DFT (PBEsol) run on orthorhombic Y2ScAlN4 (Pmmm) (remark: without LO-TO splitting) finished: maximum zone-center phonon frequency (no LO-TO splitting) = 658 cm⁻¹
r2SCAN meta-GGA run on hexagonal Hf5Ti (P-62m) finished: number of electrons outside the atoms per formula unit = 0.02
r2SCAN meta-GGA run on orthorhombic Zr2ZnAl (Cmmm) finished: spectral position of the reflectivity minimum = 470 nm, reflectance at the dip = 45 %
r2SCAN meta-GGA run on triclinic Rb2Pb4O7(01-1) slab (P-1), 2 Rb termination above O, from the bulk band edges finished: surface ionization potential (IP) = 3.81 eV
r2SCAN meta-GGA run on monoclinic Cu2SiSe3 (Cc), under biaxial strain of +1.5% in the (010) plane finished: atomic volume = 21.1 Å³/atom
r2SCAN meta-GGA run on orthorhombic Mg3Zn9Ga2 (Immm) finished: ε2^inter(3 eV) = 11, ε2^inter(5 eV) = 2.0
r²SCAN+U+rVV10 run on orthorhombic TiOCl (Pmmn) finished: average phonon frequency of the Ti atoms = 271 cm⁻¹, average phonon frequency of the O atoms = 434 cm⁻¹, average phonon frequency of the Cl atoms = 189 cm⁻¹
r2SCAN meta-GGA run on monoclinic Zn2P2S7 (C2), at 300 kelvin finished: κL ∥ a (within one 100 nm grain) = 3.0 W/(m K), intragranular κ_lat along the b axis (grain size 100 nm) = 2.0 W/(m K), c-axis lattice thermal conductivity of a single 100 nm grain = 2.4 W/(m K)